Simulation summary

## Al₂Ru (No. 139)
DFT (PBE) results
unit cell volume (6 atoms): 84.33 Å³

## Zn₂Hg₅CdS₄Se₄ (No. 38)
DFT (r2SCAN) results
unit cell volume: 828.7 Å³
number of formula units Z: 2
volume per atom: 25.90 Å³

## hexagonal lithium iodate
r2SCAN+D4 results
unit cell volume: 130.6 Å³
number of atoms in the cell: 10

## Ge₂SnS₂Te (No. 8)
DFT (PBEsol) results
unit cell volume: 276.1 Å³
number of atoms in the cell: 12

## Bi₆YNa (No. 123)
DFT (PBEsol) results
unit cell volume (Z = 1): 232.4 Å³

## CoP (Pnma)
PBE0 results
unit cell volume: 88.48 Å³
number of atoms in the cell: 8
volume per atom: 11.06 Å³

## BiLa₃O (No. 221)
r2SCAN+rVV10 results
unit cell volume: 128.5 Å³
number of formula units Z: 1
volume per atom: 25.69 Å³

## LiSeAsS (No. 6)
DFT (PBEsol) results
unit cell volume: 78.71 Å³
number of atoms in the cell: 4
volume per atom: 19.68 Å³

## SnPdSrSi₂ (No. 107)
DFT (r2SCAN) results
unit cell volume (Z = 2): 213.4 Å³

## Zr₂HfN (No. 36)
DFT-LDA results
unit cell volume (16 atoms): 270.6 Å³

## TaZr₃Si₂ (No. 42)
r2SCAN+rVV10 results
unit cell volume: 437.5 Å³
number of atoms in the cell: 24
volume per atom: 18.23 Å³

## Zn₂Mg₂CdSTe₄ (No. 8)
SG4 results
unit cell volume (20 atoms): 581.0 Å³